DFT results

According to r2SCAN meta-GGA, La2Ni4Al3 [No. 64] has an interband ε2 (0.5 eV) of 78, an interband ε2 (0.75 eV) of 56, an interband ε2 (1 eV) of 38, an interband ε2 (1.25 eV) of 24, an interband ε2 (1.5 eV) of 24 and an interband ε2 (2 eV) of 22. At the r2SCAN meta-GGA level, K2GdIrO6 [No. 225] shows an interband ε2 (3 eV) of 1.6 and an interband ε2 (5 eV) of 0.10. According to r2SCAN meta-GGA, PtZnSi [Pnma] has an interband ε2 (3 eV) of 10 and an interband ε2 (5 eV) of 8.8. According to r2SCAN meta-GGA, Tm3Ni6Ga2 [No. 229] has an interband ε2 (0.5 eV) of 88, an interband ε2 (0.75 eV) of 68, an interband ε2 (1 eV) of 35, an interband ε2 (1.25 eV) of 25, an interband ε2 (1.5 eV) of 27 and an interband ε2 (2 eV) of 27. According to r2SCAN meta-GGA, Y2Pd3ZnAl4 [P-4m2] has an interband ε2 (0.5 eV) of 86, an interband ε2 (0.75 eV) of 49, an interband ε2 (1 eV) of 31, an interband ε2 (1.25 eV) of 22, an interband ε2 (1.5 eV) of 18 and an interband ε2 (2 eV) of 8.1. According to r2SCAN+rVV10, La2Bi2TeSe [P4mm] has an interband ε2 (3 eV) of 11 and an interband ε2 (5 eV) of 9.4. At the r2SCAN meta-GGA level, Co2HfGa [No. 225] shows an interband ε2 (0.5 eV) of 17, an interband ε2 (0.75 eV) of 13, an interband ε2 (1 eV) of 15, an interband ε2 (1.25 eV) of 14, an interband ε2 (1.5 eV) of 15 and an interband ε2 (2 eV) of 17. At the r2SCAN meta-GGA level, YZrPd2 [No. 123] shows an interband ε2 (3 eV) of 5.0 and an interband ε2 (5 eV) of 11. At the r2SCAN meta-GGA level, RhCu6Au [No. 123] shows an interband ε2 (3 eV) of 10 and an interband ε2 (5 eV) of 5.1. At the r2SCAN+rVV10 level, ScSbTe [No. 139] shows an interband ε2 (3 eV) of 18 and an interband ε2 (5 eV) of 7.4. At the r2SCAN meta-GGA level, YIr2 [P63/mmc] shows an interband ε2 (0.5 eV) of 78, an interband ε2 (0.75 eV) of 79, an interband ε2 (1 eV) of 62, an interband ε2 (1.25 eV) of 47, an interband ε2 (1.5 eV) of 35 and an interband ε2 (2 eV) of 34. According to r2SCAN meta-GGA, cubic Laves phase HfFe2 has an interband ε2 (3 eV) of 14 and an interband ε2 (5 eV) of 7.8. According to r2SCAN meta-GGA, ScHf3 [No. 59] has an interband ε2 (3 eV) of 19 and an interband ε2 (5 eV) of 6.0. At the r2SCAN meta-GGA level, BaMgIrZn2 [No. 123] shows an interband ε2 (0.5 eV) of 7.7, an interband ε2 (0.75 eV) of 7.4, an interband ε2 (1 eV) of 5.0, an interband ε2 (1.25 eV) of 3.2, an interband ε2 (1.5 eV) of 2.8 and an interband ε2 (2 eV) of 6.8. According to r2SCAN meta-GGA, PtSbP [No. 14] has an interband ε2 (0.5 eV) of 2.8, an interband ε2 (0.75 eV) of 2.7, an interband ε2 (1 eV) of 3.9, an interband ε2 (1.25 eV) of 6.3, an interband ε2 (1.5 eV) of 14 and an interband ε2 (2 eV) of 24. According to r2SCAN+rVV10, zirconium trichloride [No. 193] has an interband ε2 (0.5 eV) of 0.60, an interband ε2 (0.75 eV) of 0.24, an interband ε2 (1 eV) of 0.11, an interband ε2 (1.25 eV) of 0.07, an interband ε2 (1.5 eV) of 0.05 and an interband ε2 (2 eV) of 0.03.